Simulation summary

Al4N3P [#38] was studied in PET-OMat-S (machine-learned potential), where its unit cell volume equals 205.9 Å³ and its number of formula units Z equals 2. Within r2SCAN+rVV10, BaGd2S4 [#62] is found to have a unit cell volume of 728.0 Å³ and a number of formula units Z of 4.